{"formula": "Cs2TlWCl6", "sg": "Fm-3m", "xc": "hybrid DFT (HSE06)", "theoretical band gap [eV]": 3.19}
{"formula": "Ni3Pt2", "sg": "I4/mmm", "xc": "hybrid DFT (HSE06)", "theoretical band gap [eV]": 0.00}
{"formula": "YCr2O6(10-11) surface", "sg": "P-31m", "case": "12.7 Å slab", "xc": "hybrid DFT (HSE06)", "theoretical band gap [eV]": 1.56}
{"formula": "Y5InN6", "sg": "P2/m", "case": "+0.8% equibiaxial strain in (010)", "xc": "DFT (r2SCAN)", "theoretical band gap [eV]": 1.06}
{"formula": "Pb4Mg2Se5Te", "sg": "P-3m1", "case": "on the lattice of Pb4Cd2Se5Te", "xc": "hybrid DFT (HSE06)", "theoretical band gap [eV]": 0.92}
{"formula": "C16 Zr2Ni", "sg": "I4/mcm", "case": "uniaxially strained by +2.25% along [110], zero transverse strain", "xc": "hybrid DFT (HSE06)", "theoretical band gap [eV]": 0.00, "measured": "unstrained Zr2Ni (I4/mcm): band gap = 0 eV (a metal, no gap)"}
{"formula": "ScBi", "sg": "P213", "xc": "DFT (PBEsol)", "theoretical band gap [eV]": 0.00}
{"formula": "GdPSe2S2", "sg": "P-1", "xc": "hybrid DFT (HSE06)", "theoretical band gap [eV]": 2.17}
{"formula": "LiNbTcBi", "sg": "F-43m", "xc": "r2SCANh", "theoretical band gap [eV]": 0.80}
{"formula": "C12H17ClO3", "sg": "P-1", "xc": "hybrid DFT (HSE06)", "theoretical band gap [eV]": 5.23}
{"formula": "Rb3Ba2UTe6", "sg": "C2/m", "xc": "hybrid DFT (HSE06)", "theoretical band gap [eV]": 1.41}
{"formula": "VFeCoGe", "sg": "F-43m", "xc": "DFT (r2SCAN)", "theoretical band gap [eV]": 0.00}
{"formula": "C13H4O2S5", "sg": "P-1", "xc": "hybrid DFT (HSE06)", "theoretical band gap [eV]": 1.41}
{"formula": "ordered In0.25Al0.75P0.5As0.5", "sg": "R3m", "xc": "DD-PBE0", "theoretical band gap [eV]": 1.95}
{"formula": "W7Te12S14", "sg": "P3", "xc": "hybrid DFT (HSE06)", "theoretical band gap [eV]": 1.13}
{"formula": "BeZnTe2", "sg": "R3m", "xc": "DFT (LDA)", "theoretical band gap [eV]": 1.67}